[DFT (PBEsol)] RhCu8 (I4/mmm, tetragonal): volume of the unit cell = 209.0 Å³, number of atoms in the cell = 18
[PBE+D3(BJ)] TiSnS2Se2 (P2/m, monoclinic): volume of the unit cell (6 atoms) = 131.1 Å³
[DFT (r2SCAN)] EuIrGa2 (Cmcm, orthorhombic): volume of the conventional unit cell (16 atoms) = 320.6 Å³, volume per atom = 20.04 Å³
[DFT (r2SCAN)] Cu2ZnAl (P4/mmm, tetragonal): unit cell volume = 50.48 Å³, number of formula units Z = 1, volume per atom = 12.62 Å³
[DFT (r2SCAN)] SnSiO4 (R3m, rhombohedral) (remark: doubtful: the cells may differ in a second way, such as a distortion that only some of them made, so their differences needn't come from the stated change): volume of the unit cell (hexagonal axes) = 1326 Å³, number of formula units Z = 12
[DFT (r2SCAN)] Mg2ZnTe3 (Cc, monoclinic): cell volume V (24 atoms) = 767.0 Å³, volume per atom = 31.96 Å³
[DFT (r2SCAN)] Ca2MgCu4Ga3 (P-4m2): unit cell volume = 180.7 Å³, number of formula units Z = 1, volume per atom = 18.07 Å³
[DFT (PBE)] Pb2HfSnO6 (P4/mmm): unit cell volume (Z = 1) = 141.8 Å³
[HSE12s] ZrPtAl (P-62m, hexagonal): cell volume V = 158.4 Å³, number of atoms in the cell = 9
[DFT (r2SCAN)] NdAlF6 (R-3, rhombohedral): unit cell volume (hexagonal axes, 24 atoms) = 261.4 Å³
[revTPSS] HfNbP (P-62m, hexagonal): volume of the conventional unit cell (Z = 3) = 148.3 Å³, volume per atom = 16.48 Å³
[DFT (PBEsol)] Rb3MoO3F3 (R3, rhombohedral): conventional cell volume (hexagonal axes, 30 atoms) = 564.2 Å³
[vdW-DF3-opt2] Ag10InSn (C2/m, monoclinic): conventional cell volume (Z = 2) = 429.4 Å³
[PET-OMAD-S (machine-learned potential)] zinc-blende GaBi (F-43m): unit cell volume = 253.2 Å³, number of atoms in the cell = 8
[MACE-MPA-0 (machine-learned potential)] In2Te (P-3m1, trigonal): cell volume V = 95.60 Å³, number of atoms in the cell = 3, volume per atom = 31.87 Å³
[DFT (r2SCAN)] ordered Ti3Sn0.0625Si0.9375 (P-6m2, hexagonal): cell volume V = 999.0 Å³, number of atoms in the cell = 64
[DFT (r2SCAN)] Sc4Mn3Al16 (P4/mmm): cell volume (Z = 1) = 391.5 Å³
[AM05] BaCa6 (R-3, rhombohedral): unit cell volume (hexagonal axes, Z = 3) = 879.7 Å³, volume per atom = 41.89 Å³
[SevenNet-0 (machine-learned potential)] KAgO (I4/mmm): cell volume (Z = 8) = 556.3 Å³, volume per atom = 23.18 Å³
[DFT (r2SCAN)] Sc2Ni3Si (P63/mmc): unit cell volume (Z = 2) = 163.4 Å³
[r²SCAN+rVV10] Hg2GeI6 (C2/m, monoclinic): unit cell volume = 688.9 Å³, number of atoms in the cell = 18
[HSE06+D3] ZnCl2 (P-3m1, trigonal): cell volume V = 62.16 Å³, number of atoms in the cell = 3, volume per atom = 20.72 Å³
[PET-OMat-S (machine-learned potential)] ScGaYAlN4 (Pm, monoclinic): unit-cell volume (8 atoms) = 108.4 Å³
[PBE+U] Sr5Ni2V3O14 (P-3m1, trigonal): unit cell volume (Z = 1) = 322.8 Å³, volume per atom = 13.45 Å³
[DFT (r2SCAN)] Nb4WSi3 (I4/mcm, tetragonal): cell volume V = 502.4 Å³, number of atoms in the cell = 32
[r²SCAN+rVV10] CsSrAs (Pnma, orthorhombic): volume of the unit cell = 442.0 Å³, number of atoms in the cell = 12, volume per atom = 36.83 Å³
[MACE-MPA-0+D3(BJ) (machine-learned potential)] Na2LiSb (P6_3mc, hexagonal): cell volume = 187.9 Å³, number of formula units Z = 2, volume per atom = 23.49 Å³
[r²SCAN+rVV10] CdMoTeO6 (P-421m): unit cell volume = 248.9 Å³, number of formula units Z = 2
[r²SCAN+rVV10] Gd3O4 (C2/m, monoclinic): unit-cell volume (Z = 4) = 434.8 Å³
[DFT (r2SCAN)] Ba4CuAgAu2O8 (I4/mmm, tetragonal): unit cell volume (Z = 2) = 561.7 Å³, volume per atom = 17.55 Å³
[hybrid DFT (HSE06)] ordered MgAl1.5In0.5O4 (Cm, monoclinic): unit cell volume = 259.0 Å³, number of atoms in the cell = 28
[r²SCAN+rVV10] C8H7ClO2 (P21/c): conventional cell volume (72 atoms) = 741.6 Å³, volume per atom = 10.30 Å³